TiGe2/AlSb (001) by r2SCAN -> interface energy 1.12 J/m²
YSi on β-Ga2O3(100) by r2SCAN -> interface energy -3.29 J/m²
LaB6/c-BN (110) by r2SCAN -> interface energy 4.05 J/m²
WIr3/ZnSe (110) by r2SCAN -> interface energy 2.03 J/m²